First-principles data

Crystal & Space group & Case & Theory & Remark & Result \\
\hline
Zr5MnSb3(10-10) surface & P-62m & terminated by Sb over Sb and 2 Zr & r²SCAN & - & magnetic moment within the atomic spheres of the uppermost Mn atoms 3.15 Bohr magnetons \\
CdZn2STe2 & C222 & (001) plane strained biaxially by -2% & MACE-MPA-0 (machine-learned potential) & - & atomic volume 24.8 Å³/atom \\
brannerite-type zinc metavanadate & - & vanadium self-interstitial & r2SCAN with HSE06 band edges & further charges may be stable & zero-phonon line (ZPL) for hole capture at q = +2 1.96 eV; lattice relaxation energy for hole capture by the +2 charge state 0.38 eV; mean phonon energy ħω for hole capture at q = +2 76 meV; classical hole capture barrier (q = +2) 1.64 eV; peak emission energy Eem for hole capture at charge +2 (if radiative) 1.58 eV; PL FWHM (300 K, hole capture, initial charge +2) 0.42 eV \\
C12H9BrCl3NO & P-1 & - & r2SCAN+rVV10 & - & mean Bader effective charge QB of C 0.10 e; mean Bader effective charge QB of H 0.22 e; mean Bader effective charge QB of O -1.23 e; mean Bader effective charge QB of N -1.21 e; mean Bader effective charge QB of Br -0.12 e; mean Bader effective charge QB of Cl -0.22 e \\
Lu2PbI2 & R-3m & - & rVV10 & - & theoretical energy band gap 0.00 eV \\
BaAc3Fe4O12 & Amm2 & - & r2SCAN+U & - & net spin moment 0.00 μ_B/atom \\
CsBiN & C2/m & (010) plane strained biaxially by -1% & HSE06 & doubtful: it relaxed to a cell whose proportions differ from the given one's by over 8% & theoretical energy band gap 0.00 eV \\
LaMg2ZnP3 & P63/mmc & - & r²SCAN & - & net spin moment 0.00 μ_B/atom \\